Simulation summary

Calculations on Nb5Mo3 (P4/mmm) with r2SCAN+D3(BJ)-ATM yield a unit-cell volume (8 atoms) of 134.7 Å³.